tetragonal intermetallic La2NiCu3Ga4 (P-4m2)
functional: r²SCAN
remark: metallic, and in good metals electrons carry most of the heat
Pugh's ductility index (B/G): 4.16
longitudinal sound velocity vL: 4.12 km/s
shear wave velocity: 1.76 km/s
average elastic wave velocity vm: 1.99 km/s
ΘD: 225 K
amorphous limit of the lattice thermal conductivity: 0.62 W m-1 K-1

rhombohedral bismuth scandium aluminum oxide (Bi2ScAlO6) (R3)
functional: rSCAN
formation energy: -2.47 eV atom⁻¹